crystal & symmetry & method & constant-volume heat capacity (Cv, 50 K) [J/(mol K)] & constant-volume heat capacity (Cv, 100 K) [J/(mol K)] & constant-volume heat capacity (Cv, 200 K) [J/(mol K)] & constant-volume heat capacity (Cv, 298 K) [J/(mol K)] & constant-volume heat capacity (Cv, 600 K) [J/(mol K)] & constant-volume heat capacity (Cv, 1000 K) [J/(mol K)] \\
\hline
cubic Cs$_2$TeI$_6$ & #225 & r2SCAN+rVV10 & 166.5 & 204.3 & 218.7 & 222.3 & 224.1 & 224.1 \\
wurtzite-stannite Cu$_2$MnGeSe$_4$ & - & r²SCAN & 70.4 & 135.2 & 178.4 & 189.6 & 196.8 & 198.4 \\